rev-vdW-DF2 gives hexagonal BP in P-6m2, hexagonal a volume of the unit cell (Z = 2) of 63.58 Å³. r²SCAN gives LaRuGa in C2/m a volume of the unit cell (Z = 4) of 261.0 Å³. r²SCAN gives monoclinic Ca3La2Sb3O14 in C2/m, monoclinic a volume of the unit cell (44 atoms) of 602.8 Å³. r²SCAN+rVV10 gives monoclinic Ag2PbAuBr8 in P2/m, monoclinic a volume of the unit cell of 364.6 Å³, a number of formula units Z of 1 and a volume per atom of 30.38 Å³. GGA-PBEsol predicts that cubic Sr3CaSe4 in Pm-3m, cubic has a volume of the unit cell of 229.6 Å³ and a number of formula units Z of 1. AM05 gives Sn2SiGeO8 in Pmmm a volume of the unit cell of 129.7 Å³ and a number of formula units Z of 1. PET-MAD-S 1.6 (machine-learned potential) gives trigonal TaNb4CrN6 in P3m1, trigonal a volume of the unit cell of 125.9 Å³ and a number of formula units Z of 1. GGA-PBEsol gives CrMnFeNi5 in Immm (remark: doubtful) a volume of the unit cell (16 atoms) of 173.3 Å³. GGA-PBEsol predicts that Zr4Li in C2/m has a volume of the unit cell of 207.3 Å³ and a number of atoms in the cell of 10. GFN1-xTB (tight binding) gives tetragonal BeSe in P4_2/mnm, tetragonal a volume of the unit cell of 143.0 Å³ and a number of atoms in the cell of 8. HSEsol predicts that hexagonal LaZnSi in P-6m2, hexagonal has a volume of the unit cell of 66.24 Å³ and a number of atoms in the cell of 3. r²SCAN predicts that beta-K2SO4-type Tl2SeO4 has a volume of the unit cell of 529.5 Å³ and a number of formula units Z of 4. BEEF-vdW predicts that CoN in F-43m has a volume of the unit cell (8 atoms) of 77.98 Å³. r²SCAN gives BaTi10Tc8Ge2 in P4/nmm a volume of the unit cell (Z = 2) of 740.0 Å³. r²SCAN gives K6Au3Bi in Fm-3m a volume of the unit cell (40 atoms) of 2130 Å³ and a volume per atom of 53.24 Å³. AM05 gives trigonal MgCd2S2Te in P3m1, trigonal a volume of the unit cell (Z = 1) of 164.2 Å³. r²SCAN+rVV10 gives monoclinic SnGeTe3 in P2_1/c, monoclinic a volume of the unit cell of 669.2 Å³ and a number of formula units Z of 4. GGA-PBEsol gives Ag3TeSe2 in Imm2 a volume of the unit cell of 292.2 Å³, a number of atoms in the cell of 12 and a volume per atom of 24.35 Å³. r²SCAN gives tetragonal HfMoTi2N4 in P4mm, tetragonal a volume of the unit cell (Z = 1) of 81.94 Å³. HSE gives monoclinic Pb6S2Te3Se in C2, monoclinic a volume of the unit cell of 745.1 Å³, a number of atoms in the cell of 24 and a volume per atom of 31.05 Å³. HSE gives Ti3ZnAl2 in Cmmm a volume of the unit cell (Z = 2) of 189.9 Å³. PET-OMat-S (machine-learned potential) predicts that triclinic Ca2Sn3Al in P1, triclinic has a volume of the unit cell of 163.2 Å³ and a number of atoms in the cell of 6. GGA-PBEsol gives orthorhombic Li2BaAu3 in Cmcm, orthorhombic a volume of the unit cell of 514.8 Å³ and a number of atoms in the cell of 24. optB88-vdW predicts that rhombohedral Pt2In3Sn in R3m, rhombohedral has a volume of the unit cell (hexagonal axes, 18 atoms) of 420.0 Å³. r²SCAN+U gives monoclinic MgCrF5 in P2_1/c, monoclinic a volume of the unit cell (Z = 4) of 331.2 Å³. r²SCAN+rVV10 predicts that orthorhombic (NH4)2HgCl4·H2O in Pbam, orthorhombic has a volume of the unit cell of 876.2 Å³, a number of atoms in the cell of 72 and a volume per atom of 12.17 Å³. PET-OMat-S (machine-learned potential) gives NiAs-type MnN (remark: not the ground state) a volume of the unit cell (4 atoms) of 33.61 Å³ and a volume per atom of 8.402 Å³. MACE-MPA-0 (machine-learned potential) predicts that Mn3CoRuGe3 in P6322 has a volume of the unit cell of 219.5 Å³ and a number of atoms in the cell of 16. GGA-PBEsol gives trigonal Mg2Y3Sn in P-3m1, trigonal a volume of the unit cell (6 atoms) of 154.5 Å³ and a volume per atom of 25.75 Å³. r²SCAN+D3(BJ) gives tetragonal In2BiAs in P-4m2, tetragonal a volume of the unit cell (4 atoms) of 130.2 Å³. r²SCAN predicts that orthorhombic CuTe5 in Cmmm, orthorhombic has a volume of the unit cell (12 atoms) of 369.4 Å³ and a volume per atom of 30.78 Å³. LAK predicts that RbTbSe2 in R-3m has a volume of the unit cell (hexagonal axes) of 378.4 Å³ and a number of atoms in the cell of 12.